First-principles data

[r²SCAN] CoMn5 (No. 65): mean on-site interatomic force constant (IFC) for Mn = 106 N/m, mean on-site interatomic force constant (IFC) for Co = 126 N/m
[r2SCAN+rVV10] ordered CdTe0.5S0.5 (No. 115): mean on-site interatomic force constant (IFC) for Cd = 84 N/m, mean on-site interatomic force constant (IFC) for Te = 117 N/m, mean on-site interatomic force constant (IFC) for S = 109 N/m
[r2SCAN+U+rVV10] Mn3K2Cl8 (No. 12): mean on-site interatomic force constant (IFC) for K = 37 N/m, mean on-site interatomic force constant (IFC) for Mn = 88 N/m, mean on-site interatomic force constant (IFC) for Cl = 61 N/m
[r²SCAN] InCu4Mg (No. 216): mean on-site interatomic force constant (IFC) for Mg = 64 N/m, mean on-site interatomic force constant (IFC) for Cu = 107 N/m, mean on-site interatomic force constant (IFC) for In = 81 N/m
[r2SCAN+U] RbVH2P2O6 (No. 36): mean on-site interatomic force constant (IFC) for Rb = 36 N/m, mean on-site interatomic force constant (IFC) for V = 324 N/m, mean on-site interatomic force constant (IFC) for H = 162 N/m, mean on-site interatomic force constant (IFC) for P = 958 N/m, mean on-site interatomic force constant (IFC) for O = 334 N/m
[r²SCAN] Sr6CdHf(BO3)6 (R-3): mean on-site interatomic force constant (IFC) for Sr = 112 N/m, mean on-site interatomic force constant (IFC) for Cd = 127 N/m, mean on-site interatomic force constant (IFC) for Hf = 438 N/m, mean on-site interatomic force constant (IFC) for B = 613 N/m, mean on-site interatomic force constant (IFC) for O = 301 N/m
[r2SCAN+rVV10] zinc-blende ZnPo: mean on-site interatomic force constant (IFC) for Zn = 78 N/m, mean on-site interatomic force constant (IFC) for Po = 111 N/m
[r²SCAN] zeta-dimanganese nitride: mean on-site interatomic force constant (IFC) for Mn = 147 N/m, mean on-site interatomic force constant (IFC) for N = 169 N/m
[r2SCAN+U] V5CoO12 (No. 1): mean on-site interatomic force constant (IFC) for Co = 142 N/m, mean on-site interatomic force constant (IFC) for V = 601 N/m, mean on-site interatomic force constant (IFC) for O = 227 N/m
[r²SCAN] CuPS3 (No. 136): mean on-site interatomic force constant (IFC) for Cu = 68 N/m, mean on-site interatomic force constant (IFC) for P = 332 N/m, mean on-site interatomic force constant (IFC) for S = 165 N/m
[r²SCAN] AlGaMgS4 (No. 82): mean on-site interatomic force constant (IFC) for Mg = 108 N/m, mean on-site interatomic force constant (IFC) for Ga = 186 N/m, mean on-site interatomic force constant (IFC) for Al = 215 N/m, mean on-site interatomic force constant (IFC) for S = 152 N/m
[r²SCAN] NbIr3 (Pm-3m): mean on-site interatomic force constant (IFC) for Nb = 198 N/m, mean on-site interatomic force constant (IFC) for Ir = 247 N/m
[r2SCAN+U] Ni4BaO8 (No. 166): mean on-site interatomic force constant (IFC) for Ba = 81 N/m, mean on-site interatomic force constant (IFC) for Ni = 488 N/m, mean on-site interatomic force constant (IFC) for O = 239 N/m
[r²SCAN] CuSrSeF (No. 129): mean on-site interatomic force constant (IFC) for Sr = 103 N/m, mean on-site interatomic force constant (IFC) for Cu = 32 N/m, mean on-site interatomic force constant (IFC) for Se = 100 N/m, mean on-site interatomic force constant (IFC) for F = 78 N/m
[r²SCAN] AgCaF4 (No. 140): mean on-site interatomic force constant (IFC) for Ag = 227 N/m, mean on-site interatomic force constant (IFC) for Ca = 129 N/m, mean on-site interatomic force constant (IFC) for F = 94 N/m
[r2SCAN+U] PtNiGeO6 (No. 163): mean on-site interatomic force constant (IFC) for Ni = 152 N/m, mean on-site interatomic force constant (IFC) for Pt = 742 N/m, mean on-site interatomic force constant (IFC) for Ge = 311 N/m, mean on-site interatomic force constant (IFC) for O = 238 N/m
[r2SCAN+rVV10] ScSr3P3 (No. 62): mean on-site interatomic force constant (IFC) for Sr = 74 N/m, mean on-site interatomic force constant (IFC) for Sc = 156 N/m, mean on-site interatomic force constant (IFC) for P = 98 N/m
[r2SCAN+U] CaMn7O12 (Im-3): mean on-site interatomic force constant (IFC) for Ca = 71 N/m, mean on-site interatomic force constant (IFC) for Mn = 307 N/m, mean on-site interatomic force constant (IFC) for O = 165 N/m
[r²SCAN] Sc2Pt2O7 (No. 227): mean on-site interatomic force constant (IFC) for Pt = 731 N/m, mean on-site interatomic force constant (IFC) for Sc = 159 N/m, mean on-site interatomic force constant (IFC) for O = 264 N/m
[r2SCAN+rVV10] LaSeCl (No. 62): mean on-site interatomic force constant (IFC) for La = 106 N/m, mean on-site interatomic force constant (IFC) for Se = 80 N/m, mean on-site interatomic force constant (IFC) for Cl = 84 N/m
[r²SCAN] Cu3Ca2O5 (No. 65): mean on-site interatomic force constant (IFC) for Ca = 108 N/m, mean on-site interatomic force constant (IFC) for Cu = 247 N/m, mean on-site interatomic force constant (IFC) for O = 161 N/m
[r²SCAN] platinum digermanide (PtGe2) (No. 58): mean on-site interatomic force constant (IFC) for Pt = 166 N/m, mean on-site interatomic force constant (IFC) for Ge = 139 N/m
[r²SCAN] Cu3YS3 (No. 148): mean on-site interatomic force constant (IFC) for Y = 128 N/m, mean on-site interatomic force constant (IFC) for Cu = 50 N/m, mean on-site interatomic force constant (IFC) for S = 133 N/m
[r²SCAN] AlSiO4H (No. 14): mean on-site interatomic force constant (IFC) for Al = 350 N/m, mean on-site interatomic force constant (IFC) for H = 218 N/m, mean on-site interatomic force constant (IFC) for Si = 532 N/m, mean on-site interatomic force constant (IFC) for O = 372 N/m